Ca2Ni4InSn3 (space group P-4m2, tetragonal) | DFT (r2SCAN) | resistivity–mean free path product along the worst axis: 21.1 ×10⁻¹⁶ Ω m²
LaCu2SbAs (space group P4/nmm, tetragonal) | DFT (r2SCAN) | resistivity–mean free path product along the worst axis: 77.6 ×10⁻¹⁶ Ω m²